Task: estimate the DFT (LDA) result for Mg2ZrO4 (Pbam).
Answer: conventional cell volume (14 atoms) 157.2 Å³

Q: What does DFT (r2SCAN) give for monoclinic AuSbI4 (C2/m)?
A: The conventional cell volume (12 atoms) is 500.0 Å³.

Q: What does optB88-vdW give for rhombohedral Zr3CN (R3c)?
A: The conventional cell volume (hexagonal axes) is 451.4 Å³ and the number of formula units Z is 6.

Q: What does DFT (r2SCAN) give for monoclinic Ba8Ag2Al (Cm)?
A: The conventional cell volume (22 atoms) is 1109 Å³.

Q: What does rVV10 give for Nb2GaC MAX phase (P63/mmc)?
A: The conventional cell volume is 118.5 Å³, the number of atoms in the cell is 8 and the volume per atom is 14.81 Å³.

Task: estimate the PET-OMat-S (machine-learned potential) result for hexagonal NbIr3 (P63/mmc).
Answer: conventional cell volume 121.5 Å³ and number of atoms in the cell 8

Task: estimate the rigid-ion Morse (force field) result for monoclinic GeSi2O6 (C2).
Answer: conventional cell volume (Z = 2) 247.2 Å³

Q: What does DFT (r2SCAN) give for rhombohedral Mn3Co3Sb2 (R-3m)?
A: The conventional cell volume (hexagonal axes, 24 atoms) is 371.3 Å³ and the volume per atom is 15.47 Å³.

Q: What does vdW-DF2 give for orthorhombic SiP (Pnnm)?
A: The conventional cell volume is 178.6 Å³, the number of atoms in the cell is 8 and the volume per atom is 22.33 Å³.

Task: estimate the MACE-MPA-0+D3(BJ) (machine-learned potential) result for monoclinic Sc2InAlN4 (P2/m).
Answer: conventional cell volume (8 atoms) 86.18 Å³

Task: estimate the DFT (PBEsol) result for MgSnPbBr6 (P312).
Answer: conventional cell volume (9 atoms) 280.2 Å³ and volume per atom 31.13 Å³

Task: estimate the optPBE-vdW result for tetragonal CaAl2Te4 (P4/nbm).
Answer: conventional cell volume (14 atoms) 453.1 Å³